First-principles data

| Compound | Space group | Theory | Remark | Result |
|---|---|---|---|---|
| trigonal Y2CH2 | No. 164 | HSE06+SOC | - | 300 K intrinsic carrier concentration 7.8e+19 cm^-3; 600 K intrinsic carrier concentration 9.7e+19 cm^-3; 900 K intrinsic carrier concentration 1.2e+20 cm^-3 |
| Ti3Pt4Sb4 | I-42m | HSE06+SOC | - | 900 K intrinsic carrier concentration 9e+16 cm^-3 |
| trigonal Bi2Te3 | No. 164 | r²SCAN+SOC | The undoped crystal's own electrons and holes change the coefficient by 10 μV/K or more up to 10¹⁹ per cm³ at 300 K, up to 10²⁰ at 600 K and up to 10²⁰ at 900 K, and the second set's often at heavier doping and lower temperature too. Those values, of which some even have their sign reversed, hang on the gap, and on giving electrons and holes the same relaxation time. r2SCAN usually makes a gap too narrow. HSE06 gives these bands a gap of 0.11 eV | 300 K intrinsic carrier concentration 1.6e+18 cm^-3; 600 K intrinsic carrier concentration 1.3e+19 cm^-3; 900 K intrinsic carrier concentration 3.6e+19 cm^-3 |
| monoclinic Sc4OsCl4 | No. 15 | r²SCAN+SOC | The undoped crystal's own electrons and holes change the coefficient by 10 μV/K or more up to 10¹⁸ per cm³ at 600 K and up to 10²⁰ at 900 K, and the second set's often at heavier doping and lower temperature too. Those values hang on the gap, and on giving electrons and holes the same relaxation time. r2SCAN usually makes a gap too narrow. HSE06 gives these bands a gap of 1.30 eV | 600 K intrinsic carrier concentration 8.1e+17 cm^-3; 900 K intrinsic carrier concentration 1.5e+19 cm^-3 |
| CaCuScTe2Se | Cmcm | r²SCAN+SOC | The undoped crystal's own electrons and holes change the coefficient by 10 μV/K or more up to 10¹⁸ per cm³ at 600 K and up to 10¹⁹ at 900 K, and the second set's often at heavier doping and lower temperature too. Those values hang on the gap, and on giving electrons and holes the same relaxation time. r2SCAN usually makes a gap too narrow. HSE06 gives these bands a gap of 0.84 eV | 300 K intrinsic carrier concentration 2.7e+15 cm^-3; 600 K intrinsic carrier concentration 5.6e+17 cm^-3; 900 K intrinsic carrier concentration 4.8e+18 cm^-3 |
| B2 TiOs | - | HSE06+SOC | - | 300 K intrinsic carrier concentration 1.2e+21 cm^-3; 600 K intrinsic carrier concentration 1.3e+21 cm^-3; 900 K intrinsic carrier concentration 1.3e+21 cm^-3 |
| tetragonal Hg3CdS4 | No. 121 | r²SCAN+SOC | The undoped crystal's own electrons and holes change the coefficient by 10 μV/K or more up to 10¹⁸ per cm³ at 300 K, up to 10¹⁹ at 600 K and up to 10²⁰ at 900 K, and the second set's often at heavier doping and lower temperature too. Those values, of which some even have their sign reversed, hang on the gap, and on giving electrons and holes the same relaxation time. r2SCAN usually makes a gap too narrow. HSE06 gives these bands a gap of 0.82 eV | 300 K intrinsic carrier concentration 5.6e+16 cm^-3; 600 K intrinsic carrier concentration 1.2e+18 cm^-3; 900 K intrinsic carrier concentration 4.8e+18 cm^-3 |
| tetragonal SrCa2PN | No. 123 | r²SCAN+SOC | The undoped crystal's own electrons and holes change the coefficient by 10 μV/K or more up to 10¹⁸ per cm³ at 900 K, and the second set's often at heavier doping and lower temperature too. Those values hang on the gap, and on giving electrons and holes the same relaxation time. r2SCAN usually makes a gap too narrow. HSE06 gives these bands a gap of 1.17 eV | 600 K intrinsic carrier concentration 1.9e+16 cm^-3; 900 K intrinsic carrier concentration 4.2e+17 cm^-3 |
| tetragonal BeZnSn2As4 | No. 121 | HSE06+SOC | - | 600 K intrinsic carrier concentration 9.2e+15 cm^-3; 900 K intrinsic carrier concentration 2.4e+17 cm^-3 |
| BaTe | Pm-3m | HSE06+SOC | - | 900 K intrinsic carrier concentration 1.2e+16 cm^-3 |
| La3Ta2N5Se2 | I4/mmm | r²SCAN+SOC | The undoped crystal's own electrons and holes change the coefficient by 10 μV/K or more up to 10¹⁹ per cm³ at 600 K and up to 10²⁰ at 900 K, and the second set's often at heavier doping and lower temperature too. Those values, of which some even have their sign reversed, hang on the gap, and on giving electrons and holes the same relaxation time. r2SCAN usually makes a gap too narrow. HSE06 gives these bands a gap of 0.72 eV | 300 K intrinsic carrier concentration 1.9e+16 cm^-3; 600 K intrinsic carrier concentration 1.3e+18 cm^-3; 900 K intrinsic carrier concentration 7.7e+18 cm^-3 |
| hexagonal Zr2N2S | No. 194 | HSE06+SOC | - | 900 K intrinsic carrier concentration 6.2e+15 cm^-3 |
| hexagonal HoAuGe | No. 186 | r²SCAN+SOC | The undoped crystal's own electrons and holes change the coefficient by 10 μV/K or more up to 10²⁰ per cm³ at 300 K, up to 10²⁰ at 600 K and up to 10²⁰ at 900 K, and the second set's often at heavier doping and lower temperature too. Those values, of which some even have their sign reversed, hang on the overlap, and on giving electrons and holes the same relaxation time. r2SCAN can close a real gap. In the DFT code and without spin-orbit coupling, HSE06 gives these bands no gap | 300 K intrinsic carrier concentration 1.6e+20 cm^-3; 600 K intrinsic carrier concentration 2.1e+20 cm^-3; 900 K intrinsic carrier concentration 2.9e+20 cm^-3 |
| AgBiTe2 | R-3m | r²SCAN+SOC | The undoped crystal's own electrons and holes change the coefficient by 10 μV/K or more up to 10²⁰ per cm³ at 300 K, up to 10²⁰ at 600 K and up to 10²¹ at 900 K, and the second set's often at heavier doping and lower temperature too. Those values hang on the overlap, and on giving electrons and holes the same relaxation time. r2SCAN can close a real gap. HSE06 gives these bands a gap of 0.15 eV | 300 K intrinsic carrier concentration 2.8e+19 cm^-3; 600 K intrinsic carrier concentration 8.2e+19 cm^-3; 900 K intrinsic carrier concentration 1.7e+20 cm^-3 |
| MoO3 | Cmcm | r²SCAN+SOC | The undoped crystal's own electrons and holes change the coefficient by 10 μV/K or more up to 10¹⁸ per cm³ at 300 K, up to 10²⁰ at 600 K and up to 10²⁰ at 900 K, and the second set's often at heavier doping and lower temperature too. Those values, of which some even have their sign reversed, hang on the gap, and on giving electrons and holes the same relaxation time. r2SCAN usually makes a gap too narrow. HSE06 gives these bands a gap of 1.10 eV | 300 K intrinsic carrier concentration 1.1e+17 cm^-3; 600 K intrinsic carrier concentration 6.9e+18 cm^-3; 900 K intrinsic carrier concentration 3.3e+19 cm^-3 |
| SrCd2Sb2 | P-3m1 | r²SCAN+SOC | The undoped crystal's own electrons and holes change the coefficient by 10 μV/K or more up to 10¹⁸ per cm³ at 300 K, up to 10¹⁹ at 600 K and up to 10¹⁹ at 900 K, and the second set's often at heavier doping and lower temperature too. Those values, of which some even have their sign reversed, hang on the gap, and on giving electrons and holes the same relaxation time. r2SCAN usually makes a gap too narrow. HSE06 gives these bands a gap of 0.40 eV | 300 K intrinsic carrier concentration 1.1e+17 cm^-3; 600 K intrinsic carrier concentration 2.4e+18 cm^-3; 900 K intrinsic carrier concentration 8.9e+18 cm^-3 |
| cubic In8As7P | No. 216 | r²SCAN+SOC | The undoped crystal's own electrons and holes change the coefficient by 10 μV/K or more up to 10¹⁸ per cm³ at 300 K, up to 10¹⁹ at 600 K and up to 10¹⁹ at 900 K, and the second set's often at heavier doping and lower temperature too. Those values, of which some even have their sign reversed, hang on the gap, and on giving electrons and holes the same relaxation time. r2SCAN usually makes a gap too narrow. HSE06 gives these bands a gap of 0.47 eV | 300 K intrinsic carrier concentration 4.2e+16 cm^-3; 600 K intrinsic carrier concentration 6.1e+17 cm^-3; 900 K intrinsic carrier concentration 2.2e+18 cm^-3 |
| Ag2In2SeS3 | C2 | HSE06+SOC | - | 900 K intrinsic carrier concentration 6.7e+15 cm^-3 |
| AgIn2SbTe2 | Cmc21 | r²SCAN+SOC | The undoped crystal's own electrons and holes change the coefficient by 10 μV/K or more up to 10¹⁸ per cm³ at 300 K, up to 10¹⁹ at 600 K and up to 10²⁰ at 900 K, and the second set's often at heavier doping and lower temperature too. Those values, of which some even have their sign reversed, hang on the gap, and on giving electrons and holes the same relaxation time. r2SCAN usually makes a gap too narrow. HSE06 gives these bands a gap of 0.35 eV | 300 K intrinsic carrier concentration 1.1e+17 cm^-3; 600 K intrinsic carrier concentration 1.8e+18 cm^-3; 900 K intrinsic carrier concentration 8.2e+18 cm^-3 |
| orthorhombic AgNb3O8 | No. 72 | r²SCAN+SOC | - | 900 K intrinsic carrier concentration 6.8e+15 cm^-3 |
| tetragonal MgCdSi2As4 | No. 82 | r²SCAN+SOC | - | 900 K intrinsic carrier concentration 4.4e+15 cm^-3 |
| Cu2HgGeSeS3 | Cm | HSE06+SOC | - | 600 K intrinsic carrier concentration 2e+15 cm^-3; 900 K intrinsic carrier concentration 9.5e+16 cm^-3 |
| monoclinic Mg3Zr2TiN6 | No. 12 | HSE06+SOC | - | 900 K intrinsic carrier concentration 2.8e+15 cm^-3 |
| cubic CsSnCl3 | No. 221 | HSE06+SOC | - | 600 K intrinsic carrier concentration 1.7e+15 cm^-3; 900 K intrinsic carrier concentration 5e+16 cm^-3 |